DFT results

| formula | space group | system | functional | remark | phonon thermal conductivity κ_ph in the plane normal to c at 300 K [W m⁻¹ K⁻¹] | orientation-averaged phonon thermal conductivity at 300 K for isotopically pure material [W m⁻¹ K⁻¹] |
|---|---|---|---|---|---|---|
| Ga3AlB3N7 | R3m | pressurized to 4 GPa | DFT (PBEsol) | doubtful: two programs disagree under PBEsol | 11.59 | 13.91 |